DFT results

According to DFT-r2SCAN, TiV5Mn4 [P4/mmm] has an elastic constant (C11) of 173 GPa, an elastic constant (C12) of 20.6 GPa, an elastic constant (C13) of 43.4 GPa, an elastic constant (C33) of 227 GPa, an elastic constant (C44) of 69.6 GPa and an elastic constant (C66) of 66.5 GPa.

At the DFT-r2SCAN level, tetragonal AgBiMo2O8 [I-4] shows an elastic constant (C16) of 12.8 GPa.

At the r²SCAN+rVV10 level, monoclinic AgAuCl4 [C2/c] shows an elastic constant (C46) of 2.7 GPa.

At the DFT-r2SCAN level, orthorhombic SrScCu10 [Pmmm] shows an elastic constant (C11) of 197 GPa, an elastic constant (C12) of 83.2 GPa, an elastic constant (C13) of 72.9 GPa, an elastic constant (C22) of 158 GPa, an elastic constant (C23) of 78.6 GPa and an elastic constant (C33) of 155 GPa.